Calculated properties

C₁₀H₁₂I₈N₂Te [#15] was studied in r²SCAN+rVV10, where its effective mass of holes in the b direction equals 0.69 m_e, its hole effective mass along [101] equals 0.91 m_e and its m*h (13° off [10−1]) equals 21 m_e. Mn₃Co₄Ga [#139] was studied in HSE, where its computed bandgap energy equals 0.00 eV.